Compound  Space group  System  Functional  Remark  Result
Be1 Se2 Zn1  Cm  -  r2SCAN  without LO-TO splitting  top optical phonon 514 cm-1
YCuGa3  I-4m2  -  r2SCAN  metallic, and in good metals electrons carry most of the heat  bulk over shear modulus 1.80; longitudinal sound speed 4.92 km/s; transverse sound speed 2.78 km/s; mean sound speed 3.09 km/s; Debye temperature 355 K; minimum lattice thermal conductivity 0.86 W/(m K)
C3 Ta1 Ti2  P4/nmm  -  r2SCAN  -  volume 10.5 Å³/atom
Pt2 Zn3 Zr2  C2/m  -  r2SCAN  -  shear modulus 61.1 GPa; Young's modulus 161 GPa; Poisson ratio 0.32; density 10.8 g/cm³; hydrostatic bulk modulus 147 GPa; universal anisotropy index 0.27
beta-GaS  P63/mmc  N on S's site  r²SCAN+rVV10 with HSE06 band edges  -  emission width at 300 K (electron capture at charge 0) 0.28 eV
Hf4 N6 Y1  Cmcm  -  r2SCAN  -  mean Bader basin volume (Y) 12.6 Å³; mean Bader basin volume (Hf) 10.7 Å³; mean Bader basin volume (N) 13.5 Å³
Al1 C2 Ta3  P6_3/mmc  600 K  r2SCAN  -  median speed (heat carriers along the worst direction) 2.1 km/s; median lifetime (heat carriers along the worst direction) 28 ps
F4 H1 O1 Rb1 Te1  C2/c  -  r2SCAN  -  quadrupole coupling size (O) 8.05 MHz; highest NQR line (O) 2.16 MHz
Pt1 Ru3  P-6m2  -  r2SCAN  -  width of hyperbolic range 0.00 eV; mean interband ε2 from 800 to 2500 nm 81
Ba1 O3 Zr1  I4/mcm  Zr interstitial, optimal growth conditions for forming the defect  r²SCAN with HSE06 band edges  further charges may be stable  formation energy with Fermi level at valence band top (charge -2) 15.88 eV
Co2(TeO3)Cl2  P21/m  -  r²SCAN+U+rVV10  -  elastic constant (C44) 9.8 GPa; elastic constant (C55) 33.7 GPa; elastic constant (C66) 30.2 GPa; elastic constant (C15) 2.2 GPa; elastic constant (C25) -3.8 GPa; elastic constant (C35) 7.8 GPa
Bi2 Zn1 Zr6  P-62m  -  SevenNet-0 (machine-learned potential)  -  volume 23.1 Å³/atom
Cu4 Pd3 Zr2  C2/m  -  r2SCAN  -  mean Bader charge (Zr) 1.69 e; mean Bader charge (Pd) -0.78 e; mean Bader charge (Cu) -0.26 e
C14H8Cu2N6O  C2/c  neutral H-site vacancy, at (0.21, 0.12, 0.8), Wyckoff 8f, μ_H at the H-rich limit  r²SCAN+rVV10  -  defect formation energy 2.44 eV
Au3 Pd1 Sn6(11-20)  P3m1  thickness t = 4.5 Å  HSE06  -  density of states within about 0.2 eV of the Fermi level 0.466 states/eV per atom
amorphous Si72Y28 oxynitride with 10% N  -  -  r²SCAN+rVV10  a learned potential made the glass  harmonic heat capacity (100 K) 0.224 J/(g K); harmonic heat capacity (150 K) 0.348 J/(g K); harmonic heat capacity (200 K) 0.450 J/(g K); harmonic heat capacity (250 K) 0.533 J/(g K); harmonic heat capacity (300 K) 0.602 J/(g K); harmonic heat capacity (400 K) 0.702 J/(g K)